Compound  Symmetry  Functional  Isochoric heat capacity (50 K) [J/(mol K)]  Isochoric heat capacity (100 K) [J/(mol K)]  Isochoric heat capacity (200 K) [J/(mol K)]  Isochoric heat capacity (298 K) [J/(mol K)]  Isochoric heat capacity (600 K) [J/(mol K)]  Isochoric heat capacity (1000 K) [J/(mol K)]
triclinic Gd$_{4}$Zr$_{3}$O$_{12}$  P-1  DFT-r2SCAN  59  160  306  378  445  464
SrAl2Si2O8  C2/c  DFT-r2SCAN  36  86  160  209  280  307
monoclinic AgGaTeS  Cc  r2SCAN+rVV10  40.0  66.8  87.6  94.0  98.4  99.2
triclinic Y$_{2}$SiO$_{4}$(CO$_{3}$)  P-1  DFT-r2SCAN  21  70  140  179  235  257